crystal; symmetry; functional; result
Ba2MgAu4Sb3; P-4m2; r²SCAN+rVV10; "E_above_hull 91 meV/atom; cohesive energy Ec 3.69 eV atom⁻¹; DOS at EF 0.33 per eV per atom; Sommerfeld parameter γ from the bare DOS at EF 7.8 mJ/(mol K²); calculated density 9.40 g/cm³; formation energy per atom including spin-orbit coupling -0.699 eV atom⁻¹"
orthorhombic Sc-Co-In compound ScCoIn2; Cmcm, orthorhombic; DFT-r2SCAN; "E_above_hull 87 meV/atom; cohesive energy Ec 3.65 eV atom⁻¹; DOS at EF 0.34 per eV per atom; Sommerfeld parameter γ from the bare DOS at EF 3.24 mJ/(mol K²); calculated density 7.26 g/cm³"
tetragonal Nb-Ir-In compound Nb4Ir5In; P4/mmm, tetragonal; DFT-r2SCAN; "E_above_hull 42 meV/atom; cohesive energy Ec 6.89 eV atom⁻¹; DOS at EF 0.70 per eV per atom; Sommerfeld parameter γ from the bare DOS at EF 16.4 mJ/(mol K²); calculated density 14.98 g/cm³; formation energy per atom including spin-orbit coupling -0.508 eV atom⁻¹"
rhombohedral Cu2Co3PdSe8 (copper cobalt palladium selenide); R3m, rhombohedral; DFT-r2SCAN; "E_above_hull 57 meV/atom; cohesive energy Ec 3.60 eV atom⁻¹; DOS at EF 0.52 per eV per atom; Sommerfeld parameter γ from the bare DOS at EF 17.1 mJ/(mol K²); calculated density 6.74 g/cm³"
tetragonal Mg-Zr-Cu compound MgZr3Cu4; I4/mmm, tetragonal; DFT-r2SCAN; "E_above_hull 45 meV/atom; cohesive energy Ec 4.42 eV atom⁻¹; DOS at EF 0.74 per eV per atom; Sommerfeld parameter γ from the bare DOS at EF 14.00 mJ/(mol K²); calculated density 6.86 g/cm³"
LaNiPdGe2; P4/nmm; DFT-r2SCAN; "E_above_hull 0.0 meV/atom; cohesive energy Ec 4.90 eV atom⁻¹; DOS at EF 0.56 per eV per atom; Sommerfeld parameter γ from the bare DOS at EF 6.65 mJ/(mol K²); calculated density 8.25 g/cm³"
monoclinic Rb3YTh2Te6 (rubidium yttrium thorium telluride); C2/m, monoclinic; r²SCAN+rVV10; "E_above_hull 33 meV/atom; cohesive energy Ec 4.34 eV atom⁻¹; DOS at EF 0.55 per eV per atom; Sommerfeld parameter γ from the bare DOS at EF 15.5 mJ/(mol K²); calculated density 5.84 g/cm³; formation energy per atom including spin-orbit coupling -1.458 eV atom⁻¹"
tetragonal Sr2MnPd3As4 (strontium manganese palladium arsenide); P-4m2, tetragonal; DFT-r2SCAN; "E_above_hull 20 meV/atom; cohesive energy Ec 3.90 eV atom⁻¹; DOS at EF 0.31 per eV per atom; Sommerfeld parameter γ from the bare DOS at EF 7.3 mJ/(mol K²); calculated density 6.99 g/cm³"
tetragonal Sr2Pt3InSi4 (strontium platinum indium silicide); P-4m2, tetragonal; DFT-r2SCAN; "E_above_hull 36 meV/atom; cohesive energy Ec 4.99 eV atom⁻¹; DOS at EF 0.35 per eV per atom; Sommerfeld parameter γ from the bare DOS at EF 8.3 mJ/(mol K²); calculated density 8.55 g/cm³; formation energy per atom including spin-orbit coupling -0.805 eV atom⁻¹"
Sr2Ga2Sn3; C2/m; DFT-r2SCAN; "E_above_hull 56 meV/atom; cohesive energy Ec 3.23 eV atom⁻¹; DOS at EF 0.31 per eV per atom; Sommerfeld parameter γ from the bare DOS at EF 5.11 mJ/(mol K²); calculated density 5.84 g/cm³; formation energy per atom including spin-orbit coupling -0.504 eV atom⁻¹"
orthorhombic Y-Au-Ga compound Y6Au5Ga; Immm, orthorhombic; DFT-r2SCAN; "E_above_hull 54 meV/atom; cohesive energy Ec 4.59 eV atom⁻¹; DOS at EF 0.51 per eV per atom; Sommerfeld parameter γ from the bare DOS at EF 14.5 mJ/(mol K²); calculated density 9.52 g/cm³; formation energy per atom including spin-orbit coupling -0.893 eV atom⁻¹"
MnFe3B4; Pmm2; DFT-r2SCAN; "E_above_hull 2 meV/atom; cohesive energy Ec 5.57 eV atom⁻¹; DOS at EF 0.42 per eV per atom; Sommerfeld parameter γ from the bare DOS at EF 8.00 mJ/(mol K²); calculated density 6.73 g/cm³"
monoclinic Na2Cu2Te3 (sodium copper telluride); C2/m, monoclinic; r²SCAN+rVV10; "E_above_hull 30 meV/atom; cohesive energy Ec 3.08 eV atom⁻¹; DOS at EF 0.36 per eV per atom; Sommerfeld parameter γ from the bare DOS at EF 6.02 mJ/(mol K²); calculated density 5.30 g/cm³; formation energy per atom including spin-orbit coupling -0.499 eV atom⁻¹"
ScAsTe; P4/nmm; DFT-r2SCAN; "E_above_hull 73 meV/atom; cohesive energy Ec 4.14 eV atom⁻¹; DOS at EF 0.32 per eV per atom; Sommerfeld parameter γ from the bare DOS at EF 2.22 mJ/(mol K²); calculated density 6.12 g/cm³; formation energy per atom including spin-orbit coupling -1.080 eV atom⁻¹"
tetragonal Y-Mn-Al compound YMn4Al8; I4/mmm, tetragonal; DFT-r2SCAN; "E_above_hull 0.0 meV/atom; cohesive energy Ec 3.89 eV atom⁻¹; DOS at EF 0.30 per eV per atom; Sommerfeld parameter γ from the bare DOS at EF 9.1 mJ/(mol K²); calculated density 4.33 g/cm³"
Zr6Bi2Te; Amm2; DFT-r2SCAN; "E_above_hull 53 meV/atom; cohesive energy Ec 5.02 eV atom⁻¹; DOS at EF 0.74 per eV per atom; Sommerfeld parameter γ from the bare DOS at EF 15.66 mJ/(mol K²); calculated density 8.57 g/cm³; formation energy per atom including spin-orbit coupling -0.449 eV atom⁻¹"
monoclinic CaAg2RhF8 (calcium silver rhodium fluoride); P2/m, monoclinic; DFT-r2SCAN; "E_above_hull 42 meV/atom; cohesive energy Ec 3.87 eV atom⁻¹; DOS at EF 0.28 per eV per atom; Sommerfeld parameter γ from the bare DOS at EF 7.9 mJ/(mol K²); calculated density 5.06 g/cm³"
hexagonal TaVGe (tantalum vanadium germanide); P-62m, hexagonal; DFT-r2SCAN; "E_above_hull 43 meV/atom; cohesive energy Ec 5.93 eV atom⁻¹; DOS at EF 0.20 per eV per atom; Sommerfeld parameter γ from the bare DOS at EF 1.44 mJ/(mol K²); calculated density 10.98 g/cm³; formation energy per atom including spin-orbit coupling -0.429 eV atom⁻¹"
Ti3Nb3B4; Amm2; DFT-r2SCAN; "E_above_hull 25 meV/atom; cohesive energy Ec 6.51 eV atom⁻¹; DOS at EF 0.76 per eV per atom; Sommerfeld parameter γ from the bare DOS at EF 18.0 mJ/(mol K²); calculated density 6.36 g/cm³"
hexagonal Mg-Pt-Sn compound Mg2PtSn; P6_3/mmc, hexagonal; DFT-r2SCAN; "E_above_hull 20 meV/atom; cohesive energy Ec 3.69 eV atom⁻¹; DOS at EF 0.18 per eV per atom; Sommerfeld parameter γ from the bare DOS at EF 1.68 mJ/(mol K²); calculated density 7.72 g/cm³; formation energy per atom including spin-orbit coupling -0.586 eV atom⁻¹"
tetragonal CaCo2SiB; I4mm, tetragonal; DFT-r2SCAN; "E_above_hull 87 meV/atom; cohesive energy Ec 4.84 eV atom⁻¹; DOS at EF 0.42 per eV per atom; Sommerfeld parameter γ from the bare DOS at EF 5.00 mJ/(mol K²); calculated density 4.78 g/cm³"
SrPt4Ga2; P42/mnm; DFT-r2SCAN; "E_above_hull 38 meV/atom; cohesive energy Ec 5.12 eV atom⁻¹; DOS at EF 0.38 per eV per atom; Sommerfeld parameter γ from the bare DOS at EF 6.16 mJ/(mol K²); calculated density 13.5 g/cm³; formation energy per atom including spin-orbit coupling -0.775 eV atom⁻¹"
tetragonal NaLiCr2N4 (sodium lithium chromium nitride); I-4, tetragonal; DFT-r2SCAN; "E_above_hull 127 meV/atom; cohesive energy Ec 4.12 eV atom⁻¹; DOS at EF 0.29 per eV per atom; Sommerfeld parameter γ from the bare DOS at EF 5.44 mJ/(mol K²); calculated density 3.26 g/cm³"
triclinic Ca-La-Ir compound CaLa3Ir; P-1, triclinic; DFT-r2SCAN; "E_above_hull 32 meV/atom; cohesive energy Ec 4.60 eV atom⁻¹; DOS at EF 1.00 per eV per atom; Sommerfeld parameter γ from the bare DOS at EF 11.80 mJ/(mol K²); calculated density 5.89 g/cm³; formation energy per atom including spin-orbit coupling -0.382 eV atom⁻¹"